{"compound": "InPdAu6", "space_group": "I4/mmm", "method": "PET-OMat-S (machine-learned potential)", "bulk modulus [GPa]": 126}
{"compound": "cotunnite-type stannous chloride", "space_group": "Pnma, no. 62", "method": "r²SCAN+rVV10", "mean on site force constant (Sn) [N/m]": 61, "mean on site force constant (Cl) [N/m]": 49}